Calculated properties

## tetragonal perovskite PbTiO₃, Feᵢ center
DD-RSH-CAM results
remark: further charges may be stable
mean phonon energy ħω for electron capture at q = +3: 73 meV